Simulation summary

Task: estimate the G₀W₀@r²SCAN result for SnBi3 [Im-3m].
Answer: τe at 2 eV (G₀W₀) 9.1 fs, electron IMFP at 2 eV (G0W0) 15.1 nm, electron IMFP at 5 eV (G0W0) 2.9 nm, G0W0 hole lifetime at 2 eV 6.5 fs and hot-hole inelastic mean free path λh at 2 eV from one-shot GW 7.0 nm